## diamond-cubic Ge (space group Fd-3m, no. 227)
r²SCAN results
unit cell volume (8 atoms): 182.8 Å³